First-principles data

r²SCAN predicts that tialite (Al2TiO5) has a fraction of the positive contribution to thermal expansion canceled by modes with negative Grüneisen parameters at 300 K (r2SCAN) of 1 %, a mean linear thermal expansion coefficient at 300 K within the full quasi-harmonic approximation (r2SCAN) of 7.2 10⁻⁶/K and a mean thermal pressure coefficient over 300–1000 K (r2SCAN) of 5.11 MPa/K. When it is measured, the linear thermal expansion coefficient is 1 10⁻⁶/K (303 to 873 K, technical ceramic, not fully dense).